We ran r2SCAN on tetragonal Pr₂Re₃Si₅ (space group #128) and found that its heat of formation is -0.6 eV/atom.
When tetragonal La₅InSe₈ (space group #82) is calculated with r²SCAN and r²SCAN+rVV10 (remark: signs depend on the cell's orientation), the lattice contribution to the linear electro-optic coefficient r63 is -0.19 pm/V, the lattice contribution to the linear electro-optic coefficient r41 is 0.14 pm/V, the lattice contribution to the linear electro-optic coefficient r51 is -0.28 pm/V and the lattice contribution to the linear electro-optic coefficient r13 is 0.27 pm/V.
We ran PBEsol + spin-orbit coupling on hexagonal SrPt₅ (space group #191) and found that its ωp is 4.1 eV, its square root of the mean-square Fermi velocity is 0.49 ×10⁶ m/s, its spin-summed Fermi-level DOS is 0.50 per eV per atom, its λep is 0.30, its transport e-ph coupling strength (λtr) is 0.34 and its median phonon energy weighted by α_tr²F(ω)/ω is 9.9 meV.
We ran r²SCAN+rVV10 with HSE06 band edges on SrMoO₄(001) (I4₁/a) on top of Ba₂OTe(001) (P4/nmm) and found that its valence band offset ΔEv (positive if lower in Ba₂OTe) is -3.64 eV and its conduction band offset ΔEc (positive if lower in Ba₂OTe) is -0.87 eV.
When BaGaF5 (space group P212121) is calculated with r2SCAN (remark: signs depend on the cell's orientation), the Pockels tensor component r52 is -0.64 pm/V, the Pockels tensor component r41 is -0.39 pm/V and the Pockels tensor component r63 is -0.19 pm/V.
We ran r2SCAN on triclinic Ag₅F₇ (space group #2) and found that its splitting between the top valence band and the next same-spin band is 0.03 eV.
We ran r2SCAN on hexagonal Ce₂Mn₃Cu₉As₇ (space group #174) and found that its max. atomic moment is 4.09 Bohr magnetons, its μ_0M_s is 0.00 T and its absolute DOS spin polarization at EF is 0.00 %.
When trigonal CaTiSeO₆ (space group #163) is calculated with r2SCAN, the calculated Eg^dir is 2.71 eV.
We ran HSE06 on triclinic RbScGeBr₅Cl (space group #1) (remark: doubtful: it includes the strain energy of another functional's geometry) and found that its mixing enthalpy with respect to P312 RbScGeCl₆ and P312 RbScGeBr₆ is -0.447 meV/atom.
We ran HSE06 on monoclinic NaCuScCl₆ (space group #5) and found that its highest Cu on-site moment magnitude within atom-centered spheres is 0.68 Bohr magnetons.
We ran r2SCAN on cubic Zr₄Ru₇As₆ (space group #229) and found that its abs(CQ) for As is 13.8 MHz and its highest pure quadrupole resonance frequency of arsenic is 6.88 MHz.
We ran r2SCAN on orthorhombic CuCd(AsO₄)(OH) (space group #62) and found that its electron effective mass is 7.50 m0.
We ran r2SCAN on Pd8Pt2Sn (space group C2/m) and found that its dNN(Pd–Pd) is 2.76 Å, its distance between the nearest palladium and platinum atoms is 2.76 Å, its dNN(Pt–Pt) is 2.76 Å and its distance between the nearest palladium and tin atoms is 2.77 Å.
We ran r2SCAN on orthorhombic CuMnCrS₄ (space group #74) and found that its net magnetization is 0.9 μB per atom.
When tetragonal Sc₂Ge (space group #129) is calculated with r2SCAN, the optical dielectric constant (real part, 633 nm) is 11 and the Im(ε) at 633 nm is 22.
We ran r2SCAN on a neutral In vacancy (V_{In}) in monoclinic La₂PdInO₆ (space group #14) (In-rich) and found that its unrelaxed defect formation energy is 5.92 eV and its ΔM_net is 3 Bohr magnetons.
We ran HSE06 on Ba replacing Hf next to Nb replacing Hf (Ba_{Hf}–Nb_{Hf}) in monoclinic hafnium oxide (remark: the host may rearrange around Ba_Hf–Nb_Hf(+2); a lower state of Ba_Hf–Nb_Hf(+2) may be missing; the host may rearrange around Ba_Hf–Nb_Hf(+1)) and found that its double donor level (+/2+) above Ev is 0.52 eV and its double donor level (+/2+) below Ec is 5.17 eV.
When monoclinic Bi₅Ru₂O₁₂ (space group #12) is calculated with r²SCAN shifted to the HSE06 gap, the calculated absorption onset energy minus bandgap is 0.16 eV, the lowest photon energy with direct absorption coefficient α_dir ≥ 10 μm⁻¹ is 1.86 eV, the α_dir(589 nm) is 29 per μm and the ideal solar cell efficiency η (thickness L = 0.5 μm, direct absorption) is 25.5 %.
When monoclinic NbW₂Mo₄ (space group #12) (+1.6% uniaxial strain along [001], other dimensions held) is calculated with PBEsol, the DOS within ~0.2 eV of EF is 0.497 states/eV per atom and the uniaxial stress (tension positive) is 6.429 GPa.
We ran r²SCAN+rVV10 on triclinic C₅H₈NO₈PSr₂ (space group #2) and found that its density-of-states mass md* for holes is 11 m0, its valence band effective density of states Nv at 300 K is 9.4e+20 cm^-3 and its energy offset between the first and second valence bands is 0.15 eV.
When L12 Ni₃Sn (space group #221) (+1.5% biaxial strain in the (001) plane) is calculated with r2SCAN, the lowest zone-centre optic mode frequency (negative when imaginary) is 137.5 cm^-1.
When Cs3KRb2S6 (space group Imm2) is calculated with r2SCAN (remark: doubtful), the hole conductivity effective mass (directional harmonic mean) is 3.140 m0.
We ran r²SCAN+rVV10 on YB₂(101̄1) (P6/mmm)/Mo₂C(111) (Pbcn) and found that its separation work is 3.56 J/m^2, its smallest cross-interface atomic separation is 1.63 Å and its interfacial contact potential is -0.738 eV.
We ran r2SCAN on rhombohedral Sr₂LaNi₉ (space group #166) and found that its abs(CQ) for La is 63.3 MHz and its highest pure quadrupole resonance frequency of lanthanum is 13.6 MHz.
We ran HSE06 + spin-orbit coupling on electrons in In3VO7 (space group Cmcm) and found that its highest power factor normalised by the relaxation time at 300 K is 12 ×10¹⁰ W/(m K² s), its highest power factor normalised by the relaxation time at 600 K is 28 ×10¹⁰ W/(m K² s) and its highest power factor normalised by the relaxation time at 900 K is 46 ×10¹⁰ W/(m K² s).
We ran HSE06 + spin-orbit coupling on positive charge carriers (holes) in monoclinic Sr₂BiScO₆ (space group #14) and found that its S (900 K, doping 1e+18 cm⁻³) is 891 μV K⁻¹, its S (900 K, doping 1e+19 cm⁻³) is 693 μV K⁻¹, its S (900 K, doping 1e+20 cm⁻³) is 494 μV K⁻¹ and its S (900 K, doping 1e+21 cm⁻³) is 297 μV K⁻¹.
We ran r²SCAN+rVV10 on Tl3DySb2S6 (space group C2/m) and found that its number of 5p electrons per antimony atom in filled states is 2.2, its number of 3p electrons per sulfur atom in filled states is 4.6 and its occupied S 3p band centre relative to the VBM is -2.59 eV.
When rhombohedral tin selenohypodiphosphate (space group #148) is calculated with HSE06, the heat of formation is -0.3 eV/atom.
When Cs2LiRuCl6 (space group P-3m1) is calculated with HSE06, the calculated Eg^dir is 2.12 eV.
We ran r2SCAN on tetragonal Sc₅Mg₄ (space group #139) and found that its average volume of scandium atoms by Bader partitioning is 22.9 Å3 and its average volume of magnesium atoms by Bader partitioning is 25.2 Å3.
When monoclinic FeCu₆Zn₃ (space group #11) is calculated with r2SCAN, the average volume per atom is 12 Å^3/atom.
We ran r2SCAN on Mo2GaC (space group C2/m) and found that its C11 is 353 GPa, its C12 is 119 GPa, its C13 is 165 GPa, its C22 is 326 GPa, its C23 is 104 GPa and its C33 is 368 GPa.